Mg3CdTe4 (P-4m2, no. 115) | DFT-r2SCAN | rate of change of band-gap energy with temperature at 300 K: -0.77 meV/K | energy gap shift due to zero-point motion: -102 meV | band-gap renormalisation ΔEg at T = 300 K: -277 meV | ΔEg (0 K → 300 K): -175 meV | Tr(ε∞)/3: 5.50
Ga2Te5 (digallium pentatelluride) (I4/m, no. 87) | DFT-r2SCAN | electron-phonon contribution to the band gap temperature coefficient at 300 K (fixed lattice): -0.49 meV/K | explicit (electron-phonon) part of the zero-point shift of Eg: -49 meV | explicit electron-phonon contribution to the Eg shift at 300 K (zero-point plus thermal): -166 meV
InAl3Sb4 (P-43m, no. 215) | DFT-r2SCAN | thermal expansion contribution to the band gap temperature coefficient at 300 K: 0.01 meV/K | ΔEg from zero-point lattice expansion: 2 meV | lattice-expansion term of the band-gap renormalisation at 300 K: 3 meV
Cu2HgSiS4 (Pmn2_1, no. 31) | DFT-r2SCAN | rate of change of band-gap energy with temperature at 300 K: -0.23 meV/K | energy gap shift due to zero-point motion: -84 meV | band-gap renormalisation ΔEg at T = 300 K: -121 meV | ΔEg (0 K → 300 K): -37 meV | Tr(ε∞)/3: 8.10
zinc-blende indium monophosphide | DFT-r2SCAN | electron-phonon contribution to the band gap temperature coefficient at 300 K (fixed lattice): -0.29 meV/K | explicit (electron-phonon) part of the zero-point shift of Eg: -46 meV | explicit electron-phonon contribution to the Eg shift at 300 K (zero-point plus thermal): -111 meV
chalcopyrite magnesium silicon arsenide (I-42d, no. 122) | DFT-r2SCAN | electron-phonon contribution to the band gap temperature coefficient at 300 K (fixed lattice): -0.32 meV/K | explicit (electron-phonon) part of the zero-point shift of Eg: -65 meV | explicit electron-phonon contribution to the Eg shift at 300 K (zero-point plus thermal): -129 meV
alpha-tin(II) selenide | DFT-r2SCAN | electron-phonon contribution to the band gap temperature coefficient at 300 K (fixed lattice): -0.34 meV/K | explicit (electron-phonon) part of the zero-point shift of Eg: -42 meV | explicit electron-phonon contribution to the Eg shift at 300 K (zero-point plus thermal): -123 meV